Simulation summary

DFT (r2SCAN) gives Bi2WO6 (BWO) in Aea2, no. 41 a largest electrons' part of the Pockels coefficient of 1.26 pm/V.